DFT results

beta-magnesium silicide, cobalt interstitial
functional: r2SCAN, against HSE06's band edges
donor ionization energy ΔE_D from the conduction band edge: 0.06 eV
ionisation energy of the defect's deepest level with respect to the closer band edge: 0.06 eV

double perovskite strontium aluminum niobate, oxygen-site vacancy
functional: r2SCAN, against HSE06's band edges
donor ionization energy ΔE_D from the conduction band edge: 0.53 eV
defect acceptor level above the valence band edge: 4.18 eV
ionisation energy of the defect's deepest level with respect to the closer band edge: 1.15 eV

bixbyite In2O3 [Ia-3], interstitial C
functional: a hydrogen-like model (on r2SCAN's band mass)
remark: a hydrogen-like estimate
donor ionization energy ΔE_D from the conduction band edge: 0.03 eV

β-bismuth tantalate, zinc interstitial
functional: r2SCAN, against HSE06's band edges
donor ionization energy ΔE_D from the conduction band edge: 1.12 eV
ionisation energy of the defect's deepest level with respect to the closer band edge: 1.12 eV

alpha-Ga4GeO8, nickel dopant on a germanium site
functional: r2SCAN, against HSE06's band edges
donor ionization energy ΔE_D from the conduction band edge: 3.45 eV
defect acceptor level above the valence band edge: 2.18 eV
ionisation energy of the defect's deepest level with respect to the closer band edge: 2.07 eV

Ta3N5 (tantalum(V) nitride) [#63], carbon interstitial
functional: r2SCAN, against HSE06's band edges
donor ionization energy ΔE_D from the conduction band edge: 0.01 eV
ionisation energy of the defect's deepest level with respect to the closer band edge: 0.62 eV

Hf2(CN2)N2 [#164], platinum dopant on a hafnium site
functional: r2SCAN, against HSE06's band edges
donor ionization energy ΔE_D from the conduction band edge: 2.72 eV
defect acceptor level above the valence band edge: 1.55 eV
ionisation energy of the defect's deepest level with respect to the closer band edge: 1.55 eV
defect emission peak energy: 0.47 eV
classical capture barrier height in the configuration coordinate diagram: 0.04 eV

Ag2CdSiSe2S2 [C2], Mn on Si's site
functional: r2SCAN, against HSE06's band edges
donor ionization energy ΔE_D from the conduction band edge: 1.35 eV
defect acceptor level above the valence band edge: 0.83 eV
ionisation energy of the defect's deepest level with respect to the closer band edge: 0.83 eV

SbAs3Te6 [#11], carbon interstitial
functional: r2SCAN+rVV10, against HSE06's band edges
donor ionization energy ΔE_D from the conduction band edge: 0.43 eV
ionisation energy of the defect's deepest level with respect to the closer band edge: 0.24 eV

ZnAl2GeN4 [#121], nickel dopant on a germanium site
functional: r2SCAN, against HSE06's band edges
donor ionization energy ΔE_D from the conduction band edge: 3.08 eV
energy depth of the deepest Ni-related level: 1.75 eV
defect acceptor level above the valence band edge: 1.75 eV

realgar (tetraarsenic tetrasulfide), vanadium dopant on an arsenic site
functional: r2SCAN+rVV10, against HSE06's band edges
donor ionization energy ΔE_D from the conduction band edge: 1.83 eV
defect acceptor level above the valence band edge: 1.46 eV
ionisation energy of the defect's deepest level with respect to the closer band edge: 0.79 eV